DFT results

DFT-PBEsol run on Y3AlC (No. 221) (remark: doubtful: the k-mesh, or the interpolation on it, may be too coarse) finished: orientation-averaged linear thermal expansion coefficient α_L(300 K) = 7.128 10⁻⁶/K, Gruneisen gamma at room temperature = 1.081
DFT-PBEsol run on Cd2TeSe (No. 115) (remark: doubtful) finished: orientation-averaged linear thermal expansion coefficient α_L(300 K) = 4.446 10⁻⁶/K
DFT-PBEsol run on Ge4Te3Se (No. 160) (remark: doubtful: the k-mesh, or the interpolation on it, may be too coarse) finished: orientation-averaged linear thermal expansion coefficient α_L(300 K) = 15.29 10⁻⁶/K
DFT-r2SCAN run on CaTe2 (I4/mcm) (remark: doubtful: differences from other cells or methods may come from unequal k-meshes, smearings or other settings) finished: orientation-averaged linear thermal expansion coefficient α_L(300 K) = 18.75 10⁻⁶/K, linear thermal expansion coefficient perpendicular to the c axis at room temperature = 11.45 10⁻⁶/K, linear expansion coefficient α_∥c at room temperature = 33.34 10⁻⁶/K, Gruneisen gamma at room temperature = 1.674